DFT results

- CaSn5Te6 (space group No. 12): PBEsol volume of the conventional unit cell 752.6 Å³, number of atoms in the cell 24